{"formula": "Zr4RhCu", "sg": "I422", "xc": "r²SCAN", "density [g/cm³]": 7.61, "cohesive energy [eV/atom]": 5.71, "states at Fermi level [per eV per atom]": 1.07}
{"formula": "P2NBr7", "sg": "C2", "xc": "r2SCAN+D4", "volume [Å³/atom]": 32.1}
{"formula": "SrMnTc2O6", "sg": "Imm2", "xc": "r2SCAN+U", "volume [Å³/atom]": 11.7}
{"formula": "Ca3MgO4", "sg": "Pm-3m", "xc": "PET-OMAD-S (machine-learned potential)", "remark": "doubtful: the cell and its end members may not have kept one structure", "energy of mixing from CaO and MgO in the Fm-3m structure [meV/atom]": 94.25}
{"formula": "gamma-TiAl", "sg": "P4/mmm", "xc": "GGA-PBE", "density of states within about 0.2 eV of the Fermi level [states/eV per atom]": 0.897, "mean Fermi velocity [10⁵ m/s]": 3.699}
{"formula": "K6PdTe2", "sg": "Immm", "xc": "r2SCAN+rVV10", "magnetic moment [μB/atom]": 0.00}
{"formula": "Ni3Si", "sg": "Pm-3m", "xc": "GGA-PBEsol", "resistivity at 300 K [μΩ cm]": 36.4, "expt.": "resistivity = 93 μΩ cm (293 K)"}
{"formula": "B2AsSb", "sg": "R3m", "case": "-0.75% strain applied along the [0001] axis", "xc": "GGA-PBEsol", "elastic constant C13 [GPa]": 42.78, "elastic constant C33 [GPa]": 295.0, "elastic constant C44 [GPa]": 93.94, "energy relative to the unstrained cell [meV/atom]": 0.778, "uniaxial stress, positive in tension [GPa]": -2.115, "Poisson's ratio (Hill average)": 0.172}
{"formula": "Zr3Rh5", "sg": "Cmcm", "xc": "r²SCAN", "volume [Å³/atom]": 16.4}
{"formula": "K3Cd2Bi3", "sg": "Cmcm", "xc": "r2SCAN+rVV10", "volume [Å³/atom]": 34.1}
{"formula": "KAgTe", "sg": "P6_3/mmc", "xc": "r2SCAN+rVV10", "magnetic moment [μB/atom]": 0.00}
{"formula": "AgTe2", "sg": "Pa-3", "xc": "r²SCAN", "formation energy [eV/atom]": -0.04}
{"formula": "Cs4Th3O8", "sg": "C2/m", "xc": "r²SCAN", "formation energy [eV/atom]": -2.85}
{"formula": "antifluorite K2Se", "sg": "Fm-3m", "xc": "HSE", "calculated least direct gap [eV]": 3.20}
{"formula": "Cs9Mo6Re5O40", "sg": "P1", "xc": "r2SCAN, of the electrons alone, at long wavelengths", "refractive index": 1.650, "birefringence": 0.061}
{"formula": "AgBiS2", "sg": "C2/m", "xc": "r²SCAN", "electronic permittivity": 12.81, "lowest optical vibration at Γ [cm⁻¹]": 16, "highest vibration at Γ, with the longitudinal shift [cm⁻¹]": 271, "mean frequency of the polar vibrations [cm⁻¹]": 30}
{"formula": "Li-doped ZnSe (10^17.3 cm⁻³) grown at 600 °C with an anion share of 1", "xc": "VASP (PBEsol)", "remark": "in holes, at the solubility limit", "log10 of the doping limit per cm³": 19.48}
{"formula": "ScSiB3O8", "sg": "Pna21", "xc": "r²SCAN", "formation energy [eV/atom]": -2.89}
{"formula": "Sr5Pb3TeBr14", "sg": "Imm2", "xc": "HSE06 with spin-orbit coupling", "Rashba coefficient of the conduction edge in HSE06 [eV Å]": 0.59, "share of the conduction edge's spins on one axis in HSE06 [%]": 98, "overall share of the conduction edge's spins on one axis in HSE06 [%]": 98, "valley splitting of the valence edge in HSE06 [meV]": 0.000, "excess of the least direct gap over the band gap with spin-orbit coupling in HSE06 [eV]": 0.04}
{"formula": "V2FeBe3", "sg": "P63/mmc", "xc": "r²SCAN", "largest atomic moment [μB]": 2.05, "magnetisation [T]": 0.00, "size of the spin polarisation at Fermi level [%]": 0.0, "lead of parallel spins over the best other order [meV per magnetic atom]": -30}
{"formula": "Tl2CdCl4", "sg": "C2/c", "xc": "r2SCAN+rVV10", "density [g/cm³]": 5.64, "energy above competing phases [meV/atom]": 32, "cohesive energy [eV/atom]": 2.91}
{"formula": "Tl3AsSe3", "sg": "R3m", "xc": "r²SCAN", "electronic permittivity by r2SCAN": 10.58}
{"formula": "NaAlO2", "sg": "I-42d", "xc": "HSE", "calculated least direct gap [eV]": 6.07}
{"formula": "Hf2V2Si3Ge", "sg": "Pm", "case": "fixed Ti2V2Si3Ge cell", "xc": "r²SCAN", "mean distance to the nearest neighbour [Å]": 2.439, "mean distance from the Hf site to its 7 nearest neighbours [Å]": 2.628}
{"formula": "InAuCuSn", "sg": "P3m1", "xc": "PET-MAD-S 1.6 (machine-learned potential)", "formation energy [eV/atom]": -0.11}
{"formula": "SnTa2O6", "sg": "P-31m", "xc": "HSE", "calculated band gap [eV]": 2.81}
{"formula": "Na2SiO2Te", "sg": "P2_1", "xc": "r²SCAN", "magnetic moment [μB/atom]": 0.00}
{"formula": "Sr3Sb2O8", "sg": "R-3m", "xc": "r²SCAN", "density [g/cm³]": 5.14, "cohesive energy [eV/atom]": 4.87}
{"formula": "Ba2H3NO6", "sg": "P-62m", "case": "fixed Sr2H3NO6 cell", "xc": "r²SCAN", "hole mass (harmonic mean over directions) [m_e]": 1.079}
{"formula": "BaSi2B2O8", "sg": "P-3", "xc": "r²SCAN", "formation energy [eV/atom]": -2.99}
{"formula": "TaIr7", "sg": "P4/mmm", "xc": "r²SCAN", "density [g/cm³]": 21.78, "cohesive energy [eV/atom]": 7.54, "states at Fermi level [per eV per atom]": 0.80}
{"formula": "TaPO5", "case": "(100) thin film, film thickness ~10 Å, plane indexed on the ordered lattice", "xc": "HSE06@PBE", "calculated smallest direct gap [eV]": 4.685}